Computed values

formula, symmetry, system, theory, result
MAX-phase Mo2GaC, -, -, r2SCAN, "temperature coefficient of resistivity at 300 K 0.39 % per K; ρ(77 K) 4.4 μΩ·cm; ρ_wire (8 nm, 300 K, best of three axes) 33 μΩ·cm; current-weighted MFP at 300 K 3.2 nm; Drude momentum relaxation time at 300 K 5.6 fs; κ_el at 300 K from the Wiedemann–Franz relation 23 W/m·K"
SrMg2Bi2, P-3m1, -, GW (G₀W₀@r2SCAN), computed E_g (direct) 1.50 eV; QP renormalization factor Z_VBM 0.77; CBM quasiparticle weight Z 0.79; computed band gap including spin-orbit coupling 0.93 eV; computed minimum vertical band gap in the presence of SOC 0.93 eV
LaRhAuSi2, I-4m2, -, r2SCAN, imaginary part of the interband dielectric function at 3 eV 8.6; imaginary part of the interband dielectric function at 5 eV 8.2
BaLaHOF2, "P21/m, monoclinic", -, r2SCAN+rVV10, ΔE_f -3.3 eV atom⁻¹
C2H12Cl4N4O2OsS2, "P-4, tetragonal", -, r2SCAN+rVV10, E_hull 126 meV per atom; cohesive energy of the solid 3.85 eV atom⁻¹; ρ_calc 2.69 g/cc; SOC-corrected formation energy -0.581 eV atom⁻¹
BaLa2PdO5, "P4/mbm, tetragonal", -, r2SCAN, band center of the strongest IR absorption 548 cm^-1; integrated molar absorption coefficient of the strongest IR band 1612 km/mol; total intensity of the IR-active modes 7591 km/mol; highest polar LO phonon frequency 660 cm^-1
Mg7Sb, "P-6m2, hexagonal", "point defect Cd(Mg) (site 2 of 3), site fraction 1/42", optB88-vdW, density of electronic states g(E) within roughly 0.4 eV on either side of the Fermi level 0.375 states/eV per atom
CaMo4Au2, "R3m, rhombohedral", -, r2SCAN, computed band-gap energy 0.0 eV
La2Mg4RhAu, "Amm2, orthorhombic", -, r2SCAN, real part of the dielectric constant at a wavelength of 633 nm -3.3; imaginary permittivity ε″ at 633 nm 21
YPd8, I4/mmm, -, r2SCAN, CIE L* 80; CIELAB a* 1; color parameter b* 9; metric chroma C*_ab 9
MgRh2Si2, "I4/mmm, tetragonal", -, r2SCAN, average interband dielectric loss factor ε″ over the 800–2500 nm band 22
AgPd4Te8, "F-43m, cubic", -, r2SCAN+rVV10, number of 5p electrons per tellurium atom in filled states 4.2; occupied Te 5p band center relative to the Fermi level -3.28 eV